{"formula": "Ni9Mo2Ti", "sg": "R3m", "xc": "PET-OMat-S (machine-learned potential)", "cell volume V (hexagonal axes, 36 atoms) [Å³]": 425.2}
{"formula": "α-cristobalite GeO2", "sg": "P41212", "xc": "r2SCAN", "conventional cell volume [Å³]": 176.5, "number of formula units Z": 4}